{"formula": "NbPdGe (niobium palladium germanide)", "sg": "No. 139", "xc": "r2SCAN+rVV10", "cell volume [Å³]": 190.4, "number of atoms in the cell": 12}
{"formula": "Ti2Pt2GeSi", "sg": "No. 160", "xc": "r2SCAN", "volume of the unit cell (hexagonal axes) [Å³]": 309.2, "number of formula units Z": 3}